{"compound": "MgTiWO6", "space_group": "P42nm", "method": "r2SCAN+U", "unit-cell volume [Å³]": 193.9, "number of formula units Z": 2, "volume per atom [Å³]": 10.77}
{"compound": "LiScTe2", "space_group": "P-3m1, No. 164", "method": "r2SCAN+rVV10", "unit cell volume [Å³]": 102.2, "number of formula units Z": 1, "volume per atom [Å³]": 25.54}